Computed values

According to DFT (PBEsol), InAlPAs (Pmm2) (at 6 GPa) has a static permittivity of 12.

According to PBEsol+U, Y4MgCr3O12 (P-1) has a static permittivity of 21.

At the DFT (PBEsol) level, zinc-blende CdTe (F-43m) (remark: doubtful) shows a static permittivity of 12. As measured, it has a static permittivity of 10.2 (zincblende, 300 K).

According to DFT (r2SCAN), NaLuRuH6 (F-43m) has a static permittivity of 12.

According to DFT (PBEsol), cubic CaZrF6 (Fm-3m) (+2.4% biaxial strain in the (001) plane) has a static permittivity of 6.

According to r2SCAN and HSE06, MgZn2IrO6 (R3) has a static permittivity of 23.

According to DFT (PBEsol), RbZnCoH6 (P312) has a static permittivity of 11.

At the DFT (PBEsol) level, BaSrCl4 (P4/nmm) (2 + 2 superlattice) shows a static permittivity of 8.

According to r2SCAN and r2SCAN+rVV10, MgZnSe2 (R3m) has a static permittivity of 8.

At the DFT (PBEsol) level, TlTeS (P1) (+0.75% biaxial strain in the (001) plane) (remark: doubtful) shows a static permittivity of 57.

At the DFT (r2SCAN) level, YAgSSe (Cmm2) (+2.25% uniaxial strain along [010], other dimensions held) shows a static permittivity of 19.

According to HSE06+D3, CuCd2GaTe4 (I-42m) has a static permittivity of 10.

At the DFT (r2SCAN) level, Ba2PtZrO6 (Fm-3m) shows a static permittivity of 20.

At the DFT (r2SCAN) level, Na5Tb4Si4O16F (I-4) shows a static permittivity of 11.

At the r2SCAN and r2SCAN+rVV10 level, CsTaI6 (C2/c) shows a static permittivity of 12.